compound & space group & case & functional & remark & result & expt. \\
\hline
cubic Cd3 Mg1 Se4 & P-43m, #215 & - & HLE17 & - & calculated min. direct gap 1.981 eV & - \\
orthorhombic Fe1 Mn3 & Cmcm, #63 & - & r2SCAN meta-GGA & - & magnetic moment 1.28 μB per atom & - \\
monoclinic Mg2 O8 Te3 & C2/c, #15 & - & G0W0 from r2SCAN & - & calculated G0W0 band gap 5.62 eV & - \\
cubic Mg1 Po1 & F-43m, #216 & - & HSE06+D3 & - & atomic volume 34.9 A^3/atom & - \\
La–Si–Al–O–N glass (20.2 at.% La, 14.1 at.% Si, 3.8 at.% Al, 56.9 at.% O and 4.9 at.% N) & - & - & r2SCAN meta-GGA & a learned potential made the glass & energy of formation -3.234 eV per atom & - \\
Ca(PF6)F & P-1 & neutral F vacancy, site 2i at 0.43 0.57 0.31, F-rich & r2SCAN meta-GGA & - & defect formation energy (no ionic relaxation) 5.29 eV; total moment difference (final − initial) 1 μB & - \\
Pd14SnTe & P4/mmm & - & r2SCAN meta-GGA & - & ε″ (interband, 0.5 eV) 129; ε″ (interband, 0.75 eV) 63; ε″ (interband, 1 eV) 41; ε″ (interband, 1.25 eV) 35; ε″ (interband, 1.5 eV) 25; ε″ (interband, 2 eV) 19 & - \\
monoclinic Ru1 Si1 Ta1(0 1 0) slab & P21/m, #11 & thickness t = 3.7 Å & HSE06 hybrid DFT & - & calculated bandgap energy 0.00 eV & bulk Ru1 Si1 Ta1 (oI36, Ima2): band gap 0 eV (a metal, no gap) \\